First-principles data

Compound & Space group & Theory & ε″ (interband, 0.5 eV) & ε″ (interband, 0.75 eV) & ε″ (interband, 1 eV) & ε″ (interband, 1.25 eV) & ε″ (interband, 1.5 eV) & ε″ (interband, 2 eV) \\
\hline
tetragonal Ir4PtAl5 & P4/mmm & r²SCAN & 37 & 41 & 49 & 25 & 18 & 11 \\
YRuAl3 & Pm-3m & r²SCAN & 26 & 14 & 7.5 & 13 & 20 & 18 \\